Calculated properties

Within Boltzmann equation in r²SCAN+U, Cs2NpO4 in I4/mmm (temperature: 300) (remark: without scattering by spins) is found to have a mean lattice thermal conductivity at 300 K by the Boltzmann equation in r2SCAN+U of 4.39 W/(m K), a lattice thermal conductivity in r2SCAN+U at 300 K in the worst direction of 1.22 W/(m K) and a ratio of the lattice thermal conductivity in r2SCAN+U at 300 K in the best direction to that in the worst of 4.9.